* Cd5S4Se in I-4m2: PBEsol cell volume 509.6 Å³, number of formula units Z 2
* Sr2Mg15In2 in R-3m: r2SCAN cell volume (hexagonal axes) 1449 Å³, number of formula units Z 3
* 211 MAX phase Ta2AlC: optB86b-vdW cell volume 114.5 Å³, number of atoms in the cell 8, volume per atom 14.32 Å³
* PtCd15 in P-6m2, hexagonal: PET-OMAD-S (machine-learned potential) cell volume (Z = 1) 315.8 Å³, volume per atom 19.74 Å³